- UAg2Y2S6 in C2/m, #12: r2SCAN shifted to the HSE06 gap refractive index at 589 nm at 28° to the c axis 2.31, 589 nm refractive index along an indicatrix axis inclined at 23° to a 2.44, b-axis refractive index at 589 nm 2.45
- C19H13BrO2 in P2_1, #4: r2SCAN+rVV10 shifted to the HSE06 gap 589 nm refractive index along an indicatrix axis inclined at 37° to a 1.84, b-axis refractive index at 589 nm 1.88, refractive index at 589 nm at 27° to the c axis 2.06
- ordered Sr0.5Ca0.5CuO2 in Amm2, #38: r2SCAN shifted to the HSE06 gap refractive index na at 589 nm 2.89, b-axis refractive index at 589 nm 1.84, index of refraction for c-polarized light (589 nm) 2.06
- CoNiAgF6 in C2/c, #15: r2SCAN+U shifted to the HSE06 gap refractive index at 589 nm at 43° to the c axis 0.82, 589 nm refractive index along an indicatrix axis inclined at 42° to a 1.51, b-axis refractive index at 589 nm 2.27
- K2PuO4(O2) in C2/m: r2SCAN shifted to the HSE06 gap refractive index at 589 nm at 26° to the c axis 1.66, b-axis refractive index at 589 nm 1.85, 589 nm refractive index along an indicatrix axis inclined at 15° to a 1.91
- Pt2AgS4 in P2/m, #10: r2SCAN shifted to the HSE06 gap b-axis refractive index at 589 nm 4.32, refractive index at 589 nm approximately along c* 4.54, 589 nm refractive index along an indicatrix axis inclined at 5° to a 5.08
- C8H5FeNO2S in P2_1/m, #11: r2SCAN+rVV10 shifted to the HSE06 gap b-axis refractive index at 589 nm 1.80, refractive index at 589 nm at 39° to the c axis 1.84, 589 nm refractive index along an indicatrix axis inclined at 40° to a 1.97
- NbAgCs2S4 in Fddd, #70: r2SCAN+rVV10 shifted to the HSE06 gap refractive index na at 589 nm 2.39, b-axis refractive index at 589 nm 2.30, index of refraction for c-polarized light (589 nm) 2.25
- LuNaTe2 in R-3m, #166: r2SCAN shifted to the HSE06 gap + spin-orbit coupling ordinary-ray index of refraction at a wavelength of 589 nm 2.94, index of refraction for c-polarized light (589 nm) 2.65
- alpha-Zn2P2O7 in C2/c: r2SCAN shifted to the HSE06 gap refractive index at 589 nm at 31° to the c axis 1.67, 589 nm refractive index along an indicatrix axis inclined at 21° to a 1.70, b-axis refractive index at 589 nm 1.70
- C18H12O14Y2 in P-1, #2: r2SCAN+rVV10 shifted to the HSE06 gap refractive index for 589 nm light polarised at an angle of 28° to the b-axis 1.67, 589 nm refractive index along an indicatrix axis inclined at 25° to a 1.72, refractive index at 589 nm at 42° to the c axis 1.90
- Zr2CuLaN4 in Cmcm, #63: r2SCAN shifted to the HSE06 gap refractive index na at 589 nm 3.32, b-axis refractive index at 589 nm 3.03, index of refraction for c-polarized light (589 nm) 3.19
- C4H2KN3O in P21/c: r2SCAN+rVV10 shifted to the HSE06 gap b-axis refractive index at 589 nm 1.53, refractive index at 589 nm at 31° to the c axis 1.69, 589 nm refractive index along an indicatrix axis inclined at 27° to a 1.91
- Er6IrI10 in P-1: r2SCAN+rVV10 shifted to the HSE06 gap 589 nm refractive index along an indicatrix axis inclined at 19° to a 2.47, refractive index for 589 nm light polarised at an angle of 35° to the b-axis 2.73, refractive index at 589 nm at 37° to the c axis 2.83
- Ga2Ru in Fddd, #70: r2SCAN shifted to the HSE06 gap refractive index na at 589 nm 5.58, b-axis refractive index at 589 nm 4.79, index of refraction for c-polarized light (589 nm) 5.08
- VPuNaBr6 in P-31c, #163: r2SCAN+U+rVV10 shifted to the HSE06 gap ordinary-ray index of refraction at a wavelength of 589 nm 1.93, index of refraction for c-polarized light (589 nm) 1.85
- Sr2CrMoO6 in C2/m: r2SCAN+U shifted to the HSE06 gap refractive index at 589 nm at 3° to the c axis 2.47, b-axis refractive index at 589 nm 2.48, refractive index at 589 nm for light polarized almost perpendicular to the bc plane 2.82
- BaB4O6F2 in Cc, #9: r2SCAN shifted to the HSE06 gap RI (λ = 589 nm, ⊥ ab plane) 1.42, refractive index na at 589 nm 1.49, b-axis refractive index at 589 nm 1.49
- Na2PdIn2O6 in C2/m: r2SCAN shifted to the HSE06 gap refractive index at 589 nm approximately along c* 1.98, 589 nm refractive index along an indicatrix axis inclined at 3° to a 2.21, b-axis refractive index at 589 nm 2.26
- orthorhombic I: r2SCAN+rVV10 shifted to the HSE06 gap refractive index na at 589 nm 1.92, b-axis refractive index at 589 nm 5.36, index of refraction for c-polarized light (589 nm) 7.29 [observed: refractive index = 3.34 (at 1800 nm)]
- MnFeP2O8 in Pmn2_1, #31: r2SCAN+U shifted to the HSE06 gap refractive index na at 589 nm 1.92, b-axis refractive index at 589 nm 1.97, index of refraction for c-polarized light (589 nm) 1.86
- ordered NaW0.5Mo0.5O3 in P2_1/c, #14: r2SCAN+U shifted to the HSE06 gap refractive index at 589 nm approximately along c* 2.22, 589 nm refractive index along an indicatrix axis inclined at 42° to a 3.10, refractive index for 589 nm light polarised at an angle of 41° to the b-axis 3.13
- Np2NaCs3O9 in P-3m1, #164: r2SCAN shifted to the HSE06 gap + spin-orbit coupling ordinary-ray index of refraction at a wavelength of 589 nm 2.19, index of refraction for c-polarized light (589 nm) 2.20
- Sb2SeS2 in Pnma: r2SCAN+rVV10 shifted to the HSE06 gap refractive index na at 589 nm 3.90, b-axis refractive index at 589 nm 3.46, index of refraction for c-polarized light (589 nm) 4.03